Computed values

- orthorhombic Nb<sub>7</sub>C<sub>2</sub> [No. 31]: PET-MAD, harmonic, on a structure that the potential relaxed and DFT didn't upper-to-lower edge frequency ratio of the lowest phonon band gap (machine-learning potential, 1 if no gap) 1.94, vibrational zero-point energy calculated with a machine learning force field 47.2 meV per atom, vibrational entropy at 298 K from a machine-learning potential 244.8 J/(mol K)
- monoclinic Ni<sub>7</sub>B [No. 12]: PET-OMat, harmonic, on a structure that the potential relaxed and DFT didn't upper-to-lower edge frequency ratio of the lowest phonon band gap (machine-learning potential, 1 if no gap) 1.41, vibrational zero-point energy calculated with a machine learning force field 44.7 meV per atom, vibrational entropy at 298 K from a machine-learning potential 205.6 J/(mol K)